Computed values

Task: estimate the r2SCAN result for CuSbSe (Pmn21).
Answer: cell volume 128.3 Å³ and number of formula units Z 2